With r2SCAN+rVV10, we obtain for ordered LiI<sub>0.5</sub>Br<sub>0.5</sub> (I-42d, no. 122) a formation energy from the elements of -1.54 eV atom⁻¹.
Calculations on Al<sub>15</sub>V<sub>3</sub>Ta<sub>2</sub> (I4/mmm, no. 139) with DFT (PBE) yield a formation energy from the elements of -0.29 eV atom⁻¹.
With PET-OMAD-S (machine-learned potential), we obtain for rock-salt NbC (Fm-3m) a formation energy from the elements of -0.63 eV atom⁻¹. Experimentally, it has a formation enthalpy of -140.7 kJ/mol (298 K).
With r2SCAN+rVV10, we obtain for CuK<sub>2</sub>O<sub>2</sub> (Immm, no. 71) a formation energy from the elements of -1.19 eV atom⁻¹.
With r2SCAN meta-GGA, we obtain for ThCrN<sub>3</sub> (P4mm, no. 99) a formation energy from the elements of -1.06 eV atom⁻¹.
Calculations on InCsTe<sub>2</sub> (I-4m2, no. 119) with r2SCAN meta-GGA yield a formation energy from the elements of -0.89 eV atom⁻¹.
Calculations on Cu<sub>3</sub>KTe<sub>3</sub> (Cmcm, no. 63) with r2SCAN+rVV10 yield a formation energy from the elements of -0.34 eV atom⁻¹.
Calculations on Cu<sub>2</sub>BaP<sub>2</sub> (I4/mmm, no. 139) with rev-vdW-DF2 yield a formation energy from the elements of -0.56 eV atom⁻¹.
With r2SCAN meta-GGA, we obtain for La<sub>2</sub>C<sub>2</sub>I (P-1, no. 2) a formation energy from the elements of -0.87 eV atom⁻¹.
Calculations on a two-dimensional structure of germanium carbide (GeC) (P-6m2, no. 187) (1 layer) with rev-vdW-DF2 yield a formation energy from the elements of 0.92 eV atom⁻¹.
Calculations on AlBe<sub>2</sub>LiS<sub>4</sub> (I-4, no. 82) with r2SCAN meta-GGA yield a formation energy from the elements of -1.30 eV atom⁻¹.
Calculations on NiIrCoRuSi<sub>8</sub> (P2/m, no. 10) with PET-OMat-S (machine-learned potential) yield a formation energy from the elements of -0.40 eV atom⁻¹.